Simulation summary

1. CdAt₂ (space group P3̄m1): r2SCAN+rVV10 volume of the conventional unit cell 115.8 Å³, number of atoms in the cell 3
2. MoPtMgO₆ (space group I4₁/amd): DFT-r2SCAN volume of the conventional unit cell (Z = 8) 862.6 Å³, volume per atom 11.98 Å³
3. WSe3 (space group P4/nmm): rev-vdW-DF2 volume of the conventional unit cell 272.9 Å³, number of formula units Z 2
4. MoMgSe₄ (space group P2/c): DFT-PBEsol volume of the conventional unit cell 273.3 Å³, number of formula units Z 2
5. WRu (space group P-1): r2SCAN+SOC volume of the conventional unit cell 58.88 Å³, number of atoms in the cell 4
6. Al₂InYO₆ (space group R32): SevenNet-l3i5 (machine-learned potential) volume of the conventional unit cell (hexagonal axes) 310.6 Å³, number of atoms in the cell 30
7. Co3In2P2 (space group R-3m): DFT-PBEsol volume of the conventional unit cell (hexagonal axes, Z = 3) 314.2 Å³
8. In₈IrLa₂ (space group P4/mmm): DFT-PBEsol volume of the conventional unit cell 268.2 Å³, number of formula units Z 1